We ran r2SCAN+rVV10 on FrNaHgSe2 (space group Cmme) and found that its cell volume V is 664.8 Å³, its number of atoms in the cell is 20 and its volume per atom is 33.24 Å³.
We ran r2SCAN+rVV10 on GaZrSe3 (space group P3m1) and found that its unit cell volume is 254.3 Å³ and its number of atoms in the cell is 10.
When Re4Se3Te5 (space group Pm) is calculated with r2SCAN+D3(BJ), the unit cell volume is 281.1 Å³ and the number of formula units Z is 1.
We ran r2SCAN meta-GGA on BaSrYTaO6 (space group F-43m) and found that its unit cell volume (Z = 4) is 593.2 Å³ and its volume per atom is 14.83 Å³.
When CdMg3SeTe3 (space group Amm2) is calculated with PBEsol+D3(BJ), the unit cell volume is 489.8 Å³, the number of atoms in the cell is 16 and the volume per atom is 30.61 Å³.
When VCrH4 (space group I41/amd) is calculated with r2SCAN meta-GGA, the volume of the unit cell is 154.3 Å³, the number of atoms in the cell is 24 and the volume per atom is 6.430 Å³.
We ran DFT (PBEsol) on SrTl (space group Pm-3m) and found that its unit cell volume (2 atoms) is 65.11 Å³.
When AgNaSn2I6 (space group R3) is calculated with SevenNet-0 (machine-learned potential), the cell volume V (hexagonal axes) is 1217 Å³, the number of formula units Z is 3 and the volume per atom is 40.56 Å³.
We ran r2SCAN meta-GGA on magnesium thioaluminate (MgAl2S4) (space group R-3m) and found that its unit cell volume (hexagonal axes) is 442.7 Å³ and its number of atoms in the cell is 21.
When Lu3Co4Al5 (space group Pm) is calculated with r2SCAN meta-GGA, the unit cell volume (Z = 1) is 189.8 Å³.
We ran RPBE on CoRuSn4 (space group P4/mmm) and found that its unit cell volume (6 atoms) is 129.6 Å³.
We ran r2SCAN+D3(BJ)-ATM+SOC on Li2AcInSe3S (space group Cm) and found that its cell volume is 386.0 Å³, its number of atoms in the cell is 16 and its volume per atom is 24.12 Å³.
When CsCd4P3 (space group P4/mmm) is calculated with r2SCAN+rVV10, the unit cell volume is 205.2 Å³ and the number of formula units Z is 1.
When bismuth monoselenide (BiSe) (space group Fm-3m) is calculated with HSE06 hybrid DFT, the unit cell volume is 226.5 Å³, the number of atoms in the cell is 8 and the volume per atom is 28.31 Å³.
When MgAl7O (space group P4/nmm) is calculated with r2SCAN meta-GGA, the unit cell volume is 274.1 Å³ and the number of atoms in the cell is 18.
When copper(II) hexafluorozirconate (CuZrF6) (space group I4/m) is calculated with r2SCAN meta-GGA, the conventional cell volume is 252.8 Å³ and the number of formula units Z is 2.
When Ru2Co5Ni (space group P4/mmm) is calculated with DFT (PBEsol), the unit cell volume is 88.56 Å³ and the number of atoms in the cell is 8.
When ScCuSSe (space group C2/m) is calculated with r2SCAN meta-GGA, the unit cell volume is 313.5 Å³ and the number of atoms in the cell is 16.
When CuScSnS3 (space group Pnma) is calculated with HSE06 hybrid DFT, the cell volume V (Z = 4) is 473.3 Å³.
We ran r2SCAN meta-GGA on Sc5In3N8 (space group Pmmm) and found that its volume of the conventional unit cell is 190.0 Å³ and its number of formula units Z is 1.
When Pd4GeSi (space group P4/mmm) is calculated with DFT (PBEsol), the volume of the unit cell is 93.73 Å³, the number of formula units Z is 1 and the volume per atom is 15.62 Å³.
When LiRhBe (space group P4/nmm) is calculated with r2SCAN meta-GGA, the unit-cell volume is 151.8 Å³ and the number of formula units Z is 4.
We ran vdW-DF-cx on SbTeSe3 (space group P21/m) and found that its cell volume V (10 atoms) is 290.5 Å³ and its volume per atom is 29.05 Å³.
When Ba4AlInSn2As2 (space group Pm) is calculated with r2SCAN meta-GGA, the unit cell volume is 373.9 Å³ and the number of formula units Z is 1.
When elpasolite Cs2KInF6 (space group Fm-3m) is calculated with PET-MAD-S 1.6 (machine-learned potential), the unit cell volume is 793.7 Å³ and the number of formula units Z is 4.
We ran DFT (PBE) on cubic aluminum antimonide and found that its volume of the conventional unit cell (8 atoms) is 240.8 Å³.
We ran rigid-ion Morse (force field) on Mg4SnSiO8 (space group F-43m) and found that its volume of the unit cell (56 atoms) is 603.1 Å³.
When MgZr2CF4 (space group R-3m) is calculated with r2SCAN+rVV10, the cell volume (hexagonal axes, Z = 3) is 290.2 Å³ and the volume per atom is 12.09 Å³.
When Li2YSbTe3Se (space group Pm) is calculated with r2SCAN meta-GGA, the conventional cell volume is 222.3 Å³ and the number of formula units Z is 1.
When Ca3Fe4Sn13 (space group Pm-3n) is calculated with r2SCAN meta-GGA, the unit-cell volume (Z = 2) is 924.4 Å³.
When Pr4Mn8GeSi3C4 (space group P4mm) is calculated with r2SCAN meta-GGA, the unit cell volume (20 atoms) is 349.6 Å³.
We ran DFT (PBE) on YAl3N4 (space group P3m1) and found that its unit cell volume is 98.93 Å³, its number of formula units Z is 1 and its volume per atom is 12.37 Å³.